First-principles data

Ba4Cu in #43 / HSE06 / calculated electronic band gap: 0.0 eV